DFT results

formula & space group & case & theory & remark & result \\
\hline
rhombohedral GaBiO$_{3}$ & #161 & p-type transport & r²SCAN + SOC & - & Seebeck coefficient at 900 K and a carrier concentration of 1e+18 cm⁻³ 859 μV/K; Seebeck coefficient at 900 K and a carrier concentration of 1e+19 cm⁻³ 661 μV/K; Seebeck coefficient at 900 K and a carrier concentration of 1e+20 cm⁻³ 462 μV/K; Seebeck coefficient at 900 K and a carrier concentration of 1e+21 cm⁻³ 264 μV/K \\
tetragonal ZnCdO$_{2}$ & #115 & p-type transport & HSE06 + SOC & - & Seebeck coefficient at 900 K and a carrier concentration of 1e+18 cm⁻³ 795 μV/K; Seebeck coefficient at 900 K and a carrier concentration of 1e+19 cm⁻³ 598 μV/K; Seebeck coefficient at 900 K and a carrier concentration of 1e+20 cm⁻³ 402 μV/K; Seebeck coefficient at 900 K and a carrier concentration of 1e+21 cm⁻³ 220 μV/K \\
rhombohedral ZrZnBi$_{2}$O$_{6}$ & #146 & p-type transport & r²SCAN + SOC & - & Seebeck coefficient at 900 K and a carrier concentration of 1e+18 cm⁻³ 844 μV/K; Seebeck coefficient at 900 K and a carrier concentration of 1e+19 cm⁻³ 646 μV/K; Seebeck coefficient at 900 K and a carrier concentration of 1e+20 cm⁻³ 447 μV/K; Seebeck coefficient at 900 K and a carrier concentration of 1e+21 cm⁻³ 248 μV/K \\
BaLaAuSeS2 & Cmcm & electrons & r²SCAN + SOC & - & Seebeck coefficient at 900 K and a carrier concentration of 1e+18 cm⁻³ -687 μV/K; Seebeck coefficient at 900 K and a carrier concentration of 1e+19 cm⁻³ -489 μV/K; Seebeck coefficient at 900 K and a carrier concentration of 1e+20 cm⁻³ -292 μV/K; Seebeck coefficient at 900 K and a carrier concentration of 1e+21 cm⁻³ -110 μV/K \\
vendidaite (Al$_{2}$(SO$_{4}$)(OH)$_{3}$Cl·6H$_{2}$O) & - & p-type transport & r²SCAN + SOC & The holes are so heavy that they may hop rather than move in bands, which the calculation assumes & Seebeck coefficient at 900 K and a carrier concentration of 1e+18 cm⁻³ 856 μV/K; Seebeck coefficient at 900 K and a carrier concentration of 1e+19 cm⁻³ 657 μV/K; Seebeck coefficient at 900 K and a carrier concentration of 1e+20 cm⁻³ 459 μV/K; Seebeck coefficient at 900 K and a carrier concentration of 1e+21 cm⁻³ 261 μV/K \\
orthorhombic Zr$_{3}$O$_{3}$N$_{2}$ & #63 & p-type transport & r²SCAN + SOC & - & Seebeck coefficient at 900 K and a carrier concentration of 1e+18 cm⁻³ 822 μV/K; Seebeck coefficient at 900 K and a carrier concentration of 1e+19 cm⁻³ 624 μV/K; Seebeck coefficient at 900 K and a carrier concentration of 1e+20 cm⁻³ 426 μV/K; Seebeck coefficient at 900 K and a carrier concentration of 1e+21 cm⁻³ 232 μV/K \\
monoclinic RbVO$_{2}$(SO$_{4}$)·3H$_{2}$O & #4 & p-type transport & HSE06 + SOC & The holes are so heavy that they may hop rather than move in bands, which the calculation assumes & Seebeck coefficient at 900 K and a carrier concentration of 1e+18 cm⁻³ 876 μV/K; Seebeck coefficient at 900 K and a carrier concentration of 1e+19 cm⁻³ 678 μV/K; Seebeck coefficient at 900 K and a carrier concentration of 1e+20 cm⁻³ 479 μV/K; Seebeck coefficient at 900 K and a carrier concentration of 1e+21 cm⁻³ 280 μV/K \\
CaPtGe2 & Immm & holes & HSE06 + SOC & - & Seebeck coefficient at 900 K and a carrier concentration of 1e+18 cm⁻³ -9 μV/K; Seebeck coefficient at 900 K and a carrier concentration of 1e+19 cm⁻³ -9 μV/K; Seebeck coefficient at 900 K and a carrier concentration of 1e+20 cm⁻³ -10 μV/K; Seebeck coefficient at 900 K and a carrier concentration of 1e+21 cm⁻³ -13 μV/K \\
monoclinic Mg$_{3}$Ba$_{2}$Si$_{4}$ & #12 & conduction electrons & HSE06 + SOC & - & Seebeck coefficient at 900 K and a carrier concentration of 1e+18 cm⁻³ -17 μV/K; Seebeck coefficient at 900 K and a carrier concentration of 1e+19 cm⁻³ -17 μV/K; Seebeck coefficient at 900 K and a carrier concentration of 1e+20 cm⁻³ -23 μV/K; Seebeck coefficient at 900 K and a carrier concentration of 1e+21 cm⁻³ -53 μV/K \\
orthorhombic SnLaBa$_{2}$S$_{5}$ & #36 & conduction electrons & r²SCAN + SOC & The undoped crystal's own electrons and holes change the coefficient by 10 μV/K or more up to 10²¹ per cm³ at 300 K, up to 10²¹ at 600 K and up to 10²¹ at 900 K, and the second set's often at heavier doping and lower temperature too. Those values, of which some even have their sign reversed, hang on the overlap, and on giving electrons and holes the same relaxation time. r2SCAN can close a real gap. HSE06 gives these bands no gap & Seebeck coefficient at 900 K and a carrier concentration of 1e+18 cm⁻³ 6 μV/K; Seebeck coefficient at 900 K and a carrier concentration of 1e+19 cm⁻³ 6 μV/K; Seebeck coefficient at 900 K and a carrier concentration of 1e+20 cm⁻³ 7 μV/K; Seebeck coefficient at 900 K and a carrier concentration of 1e+21 cm⁻³ 15 μV/K \\
tetragonal AlGaBaSe$_{4}$ & #125 & conduction electrons & HSE06 + SOC & - & Seebeck coefficient at 900 K and a carrier concentration of 1e+18 cm⁻³ -505 μV/K; Seebeck coefficient at 900 K and a carrier concentration of 1e+19 cm⁻³ -310 μV/K; Seebeck coefficient at 900 K and a carrier concentration of 1e+20 cm⁻³ -143 μV/K \\
rhombohedral InCdPSe & #160 & conduction electrons & r²SCAN + SOC & - & Seebeck coefficient at 900 K and a carrier concentration of 1e+18 cm⁻³ -332 μV/K; Seebeck coefficient at 900 K and a carrier concentration of 1e+19 cm⁻³ -158 μV/K \\
triclinic KSb$_{2}$PO$_{12}$S$_{2}$ & #2 & p-type transport & r²SCAN + SOC & The holes are so heavy that they may hop rather than move in bands, which the calculation assumes & Seebeck coefficient at 900 K and a carrier concentration of 1e+18 cm⁻³ 784 μV/K; Seebeck coefficient at 900 K and a carrier concentration of 1e+19 cm⁻³ 586 μV/K; Seebeck coefficient at 900 K and a carrier concentration of 1e+20 cm⁻³ 387 μV/K; Seebeck coefficient at 900 K and a carrier concentration of 1e+21 cm⁻³ 187 μV/K \\
monoclinic K$_{3}$VO$_{8}$C & #8 & p-type transport & HSE06 + SOC & The holes are so heavy that they may hop rather than move in bands, which the calculation assumes & Seebeck coefficient at 900 K and a carrier concentration of 1e+18 cm⁻³ 820 μV/K; Seebeck coefficient at 900 K and a carrier concentration of 1e+19 cm⁻³ 622 μV/K; Seebeck coefficient at 900 K and a carrier concentration of 1e+20 cm⁻³ 423 μV/K; Seebeck coefficient at 900 K and a carrier concentration of 1e+21 cm⁻³ 221 μV/K \\
wurtzite GeSi & #186 & p-type transport & r²SCAN + SOC & The undoped crystal's own electrons and holes change the coefficient by 10 μV/K or more up to 10¹⁸ per cm³ at 600 K and up to 10¹⁹ at 900 K, and the second set's often at heavier doping and lower temperature too. Those values, of which some even have their sign reversed, hang on the gap, and on giving electrons and holes the same relaxation time. r2SCAN usually makes a gap too narrow. HSE06 gives these bands a gap of 0.91 eV & Seebeck coefficient at 900 K and a carrier concentration of 1e+18 cm⁻³ -91 μV/K; Seebeck coefficient at 900 K and a carrier concentration of 1e+19 cm⁻³ 276 μV/K; Seebeck coefficient at 900 K and a carrier concentration of 1e+20 cm⁻³ 184 μV/K \\
triclinic KC$_{3}$O$_{5}$N$_{4}$H & #2 & p-type transport & HSE06 + SOC & The holes are so heavy that they may hop rather than move in bands, which the calculation assumes & Seebeck coefficient at 900 K and a carrier concentration of 1e+18 cm⁻³ 828 μV/K; Seebeck coefficient at 900 K and a carrier concentration of 1e+19 cm⁻³ 630 μV/K; Seebeck coefficient at 900 K and a carrier concentration of 1e+20 cm⁻³ 431 μV/K; Seebeck coefficient at 900 K and a carrier concentration of 1e+21 cm⁻³ 229 μV/K \\